TASK predicts that Mg4ZnO5 (space group I4/m) has a computed excess of the least direct gap over the band gap in TASK of 0.77 eV.